First-principles data

formula	symmetry	functional	result
tetragonal LiSc2SnO (lithium scandium tin oxide)	P4/mmm, #123	r2SCAN	interband imaginary permittivity ε″ at 3 eV 12; interband imaginary permittivity ε″ at 5 eV 7.5
monoclinic intermetallic MgPd3Al9	C2/m, #12	r2SCAN	interband imaginary permittivity ε″ at 0.5 eV 102; interband imaginary permittivity ε″ at 0.75 eV 81; interband imaginary permittivity ε″ at 1 eV 62; interband imaginary permittivity ε″ at 1.25 eV 52; interband imaginary permittivity ε″ at 1.5 eV 41; interband imaginary permittivity ε″ at 2 eV 33
Zr6PdAl	I4/mmm	r2SCAN	interband imaginary permittivity ε″ at 0.5 eV 91; interband imaginary permittivity ε″ at 0.75 eV 59; interband imaginary permittivity ε″ at 1 eV 50; interband imaginary permittivity ε″ at 1.25 eV 39; interband imaginary permittivity ε″ at 1.5 eV 31; interband imaginary permittivity ε″ at 2 eV 23
tetragonal intermetallic Ti2PdAu	P4/mmm, #123	r2SCAN	interband imaginary permittivity ε″ at 3 eV 11; interband imaginary permittivity ε″ at 5 eV 9.4
orthorhombic ScZr2NiAg2Al3	Amm2, #38	r2SCAN	interband imaginary permittivity ε″ at 0.5 eV 60; interband imaginary permittivity ε″ at 0.75 eV 42; interband imaginary permittivity ε″ at 1 eV 37; interband imaginary permittivity ε″ at 1.25 eV 31; interband imaginary permittivity ε″ at 1.5 eV 23; interband imaginary permittivity ε″ at 2 eV 18
orthorhombic ScMn2BC	Cmcm, #63	r2SCAN	interband imaginary permittivity ε″ at 0.5 eV 57; interband imaginary permittivity ε″ at 0.75 eV 58; interband imaginary permittivity ε″ at 1 eV 31; interband imaginary permittivity ε″ at 1.25 eV 36; interband imaginary permittivity ε″ at 1.5 eV 29; interband imaginary permittivity ε″ at 2 eV 24
orthorhombic intermetallic Ti2IrZn5	Pbam, #55	r2SCAN	interband imaginary permittivity ε″ at 3 eV 12; interband imaginary permittivity ε″ at 5 eV 11
rhombohedral HfTiAs2 (hafnium titanium arsenide)	R3m, #160	r2SCAN	interband imaginary permittivity ε″ at 0.5 eV 37; interband imaginary permittivity ε″ at 0.75 eV 53; interband imaginary permittivity ε″ at 1 eV 38; interband imaginary permittivity ε″ at 1.25 eV 31; interband imaginary permittivity ε″ at 1.5 eV 24; interband imaginary permittivity ε″ at 2 eV 17